Simulation summary

| Crystal | Symmetry | System | Method | Result |
|---|---|---|---|---|
| hexagonal InTe | P6₃/mmc | gap: HSE06, wavelength: 589, thickness: 500 | r2SCAN with spin-orbit coupling, by independent particles and with the shift to HSE06's gap | spread of the absorption onset energy E_onset between polarisations (with SOC) 0.72 eV; maximum theoretical photovoltaic efficiency of a 500 nm thick absorber layer including spin-orbit coupling 20.7 %; electronic part of the relative permittivity at the IPA level with spin-orbit effects 9.27 |
| hexagonal HgIn₂Se₂ | P6̄m2 | gap: HSE06, wavelength: 589, thickness: 500 | r2SCAN with spin-orbit coupling, by independent particles and with the shift to HSE06's gap | spread of the absorption onset energy E_onset between polarisations (with SOC) 1.14 eV; α at 589 nm with spin–orbit interaction 2.40 per μm; maximum theoretical photovoltaic efficiency of a 500 nm thick absorber layer including spin-orbit coupling 28.0 %; electronic part of the relative permittivity at the IPA level with spin-orbit effects 7.76 |